DFT results

Calculations on titania-II (Pbcn) with SevenNet-l3i5+D3(BJ) (machine-learned potential) yield a unit cell volume (12 atoms) of 123.9 Å³.
With DFT-PBE, we obtain for ordered Sn0.5Ge0.5 (F-43m) a volume of the conventional unit cell of 240.8 Å³ and a number of atoms in the cell of 8.